Simulation summary

compound & space group & theory & lattice thermal conductivity along the a axis at 300 K from the Boltzmann transport equation with HSE06 [W/mK] & b-axis lattice thermal conductivity at 300 K (HSE06, phonon BTE) [W/mK] & HSE06 lattice thermal conductivity κ_lat in the c direction at 300 K from the phonon Boltzmann equation [W/mK] & phonon mean free path at 50% cumulative lattice thermal conductivity at 300 K (BTE, HSE06) [nm] & average isotopically pure lattice thermal conductivity at 300 K (BTE, HSE06) [W/mK] & fraction of the scattering of heat-carrying phonons arising from four-phonon (4ph) processes in an HSE06 Boltzmann transport calculation at 300 K [%] \\
\hline
InAgS2 & Pna21 & HSE & 1.36 & 1.50 & 1.64 & 71.4 & 1.51 & 27.7 \\